Calculated properties

When tetragonal Cs<sub>2</sub>TeF<sub>4</sub>Br<sub>2</sub> [I4/mmm, No. 139] is calculated with r²SCAN, the average high-frequency dielectric constant is 2.644, the long-wavelength refractive index n<sub>∞</sub> averaged over polarisation directions is 1.626 and the signed birefringence (n<sub>ε</sub> − n<sub>ω</sub>) is 0.328. When BaTiP2S8 [P-3] is calculated with r²SCAN (remark: doubtful), the average high-frequency dielectric constant is 8.864 and the long-wavelength refractive index n<sub>∞</sub> averaged over polarisation directions is 2.977. We ran BLYP+U on tetragonal Zn<sub>2</sub>SiTe<sub>4</sub> [I-42m, No. 121] and found that its average high-frequency dielectric constant is 8.636 and its long-wavelength refractive index n<sub>∞</sub> averaged over polarisation directions is 2.939. We ran GAM on monoclinic Na<sub>2</sub>SiN<sub>2</sub> [C2/m, No. 12] (remark: doubtful) and found that its average high-frequency dielectric constant is 3.912 and its long-wavelength refractive index n<sub>∞</sub> averaged over polarisation directions is 1.978. We ran PBEsol on rhombohedral Ir<sub>4</sub>As<sub>4</sub>Te<sub>3</sub>Se [R3, No. 146] and found that its average high-frequency dielectric constant is 18.98 and its long-wavelength refractive index n<sub>∞</sub> averaged over polarisation directions is 4.357. We ran PBEsol on orthorhombic SrCa<sub>3</sub>TeS<sub>3</sub> [Amm2, No. 38] and found that its average high-frequency dielectric constant is 5.635 and its long-wavelength refractive index n<sub>∞</sub> averaged over polarisation directions is 2.374. We ran r²SCAN on Mg2Zn4SSe2Te3 [Pm] and found that its average high-frequency dielectric constant is 6.164 and its long-wavelength refractive index n<sub>∞</sub> averaged over polarisation directions is 2.483. When monoclinic CaGeTe<sub>2</sub> [C2/m, No. 12] is calculated with PBEsol, the average high-frequency dielectric constant is 13.71 and the long-wavelength refractive index n<sub>∞</sub> averaged over polarisation directions is 3.702.